Calculated properties

[MACE-MPA-0 (machine-learned potential)] SnHgCuLiS₄ (I4̄, #82): lowest optical phonon at the zone centre (negative if imaginary) = 47.80 cm⁻¹
[r²SCAN] lithium thallium iridium oxide Li₆TlIrO₆ (R3̄m, #166): energy above hull = 32 meV/atom, cohesive energy = 4.17 eV/atom, density = 6.36 g/cm³, formation energy with spin-orbit coupling = -1.625 eV/atom
[r2SCAN+rVV10] HfRb₂SI₄ (P4/mmm, #123): net magnetic moment = 0.00 μB per atom
[r²SCAN] InTa₄GeC₂ (P6̄m2, #187): states at Fermi level with spin-orbit coupling = 0.36 per eV per atom
[HSE06] chalcopyrite InCuS₂ (I4̄2d, #122): computed band gap = 1.22 eV [measured: band gap = 1.53 eV (bulk)]
[HSE06] francium lead chloride FrPb₂Cl₅ (I4/mcm, #140): computed least direct gap = 4.95 eV, computed band gap with spin-orbit coupling = 4.07 eV, computed least direct gap with spin-orbit coupling = 4.28 eV
[r²SCAN] BaGeOF₄ (Pbcm, #57), at a temperature of 600 K: cubic forces at classical thermal displacements percent of harmonic = 23, four phonon percent of heat carrying phonons scattering = 17, tunnelling percent of conductivity = 28
[r2SCAN + spin-orbit coupling] Au3SbS3 (R3c): undoped Seebeck coefficient with scattering by density of states (900 K) = -387 μV/K
[r²SCAN] crystalline NbTa on an a-HfSiO₄ substrate, with 4.5 O/nm² at the interface (remark: a learned potential made the glass): work function of the parted electrode = 4.634 eV, unrelaxed work of separation = 1.681 J/m²
[r²SCAN] BaSO4 (Pnma), at 300 K: frequency below which heat is carried (50%) = 44 cm-1, frequency below which heat is carried (90%) = 164 cm-1
[rVV10] C₁₃H₁₀P₄O₅ (C2, #5): volume = 12.0 Å³ per atom
[r²SCAN] intermetallic Ti₃Rh₂IrGa₃ (P6̄2m, #189): mean Bader charge (Ti) = 1.35 e, mean Bader charge (Rh) = -1.05 e, mean Bader charge (Ir) = -1.78 e, mean Bader charge (Ga) = -0.06 e
[r²SCAN] Pd2PtAu (R3m): states at the Fermi level per eV per atom of its element (Pd 4d) = 1.24, states at the Fermi level per eV per atom of its element (Pt 5d) = 1.52, states at the Fermi level per eV per atom of its element (Au 5d) = 0.17
[r²SCAN] magnesium boride MgB₇ (Amm2, #38): shear modulus = 158 GPa, Young's modulus = 366 GPa
[r2SCAN+rVV10] C₁₀H₉NO₆ (P1̄, #2): field gradient Vzz (N) = -2.28 ×10²¹ V/m², field gradient's asymmetry (N) = 0.12, quadrupole coupling size (N) = 1.13 MHz, highest NQR line (N) = 0.878 MHz
[PET-OMAD-S (machine-learned potential)] MoHf₂SiC₄ (P3m1, #156): lowest optical phonon at the zone centre (negative if imaginary) = 46.07 cm⁻¹
[r²SCAN] intermetallic Ba₂PtAu₃ (Pmm2, #25): bulk modulus = 57 GPa
[r²SCAN] intermetallic CaAu₂Sn₂ (P2₁/m, #11), with the lattice vectors of BaAu₂Sn₂ (remark: without LO-TO splitting): highest zone-center phonon frequency = 151 cm⁻¹
[r²SCAN] intermetallic Y₂In₃ (Cmce, #64): reflectance (450 nm) = 53 %, reflectance (550 nm) = 50 %, reflectance (633 nm) = 50 %, reflectance (650 nm) = 52 %
[r²SCAN] ordered Ta₀.₂₅Nb₀.₇₅Ru (P4/mmm, #123): interband ε2 (0.5 eV) = 32, interband ε2 (0.75 eV) = 58, interband ε2 (1 eV) = 45, interband ε2 (1.25 eV) = 33, interband ε2 (1.5 eV) = 29, interband ε2 (2 eV) = 25
[r2SCAN+rVV10 shifted to the HSE06 gap] La2TeS2 (P-3m1): refractive index at long wavelengths = 2.55, electronic permittivity = 6.52, refractive index at 589 nm = 2.74, birefringence at long wavelengths = 0.026, birefringence at 589 nm = 0.034, Abbe number = 11
[HSE06 + spin-orbit coupling] WSiO5 (C2/c), holes: Seebeck coefficient at 600 K (doping 1e+18 per cm³) = 783 μV/K, Seebeck coefficient at 600 K (doping 1e+19 per cm³) = 585 μV/K, Seebeck coefficient at 600 K (doping 1e+20 per cm³) = 387 μV/K, Seebeck coefficient at 600 K (doping 1e+21 per cm³) = 191 μV/K
[HSE06] magnesium zinc nitride Mg₂ZnN₂ (I4/mmm, #139), vacant Zn site (remark: further charges may be stable): transition level above valence band (+3/+2) = 0.51 eV, transition level below conduction band (+3/+2) = 0.82 eV, transition level above valence band (+2/+1) = 1.18 eV, transition level below conduction band (+2/+1) = 0.15 eV, transition level above valence band (+1/0) = 1.29 eV, transition level below conduction band (+1/0) = 0.04 eV
[r2SCAN+rVV10] amorphous Ge₁₈Sb₁₇Se₆₅ (remark: a learned potential made the glass): density = 4.614 g/cm³, Young's modulus = 16.584 GPa, mean coordination = 2.583, mean bond length = 2.485 Å, formation energy = -0.195 eV/atom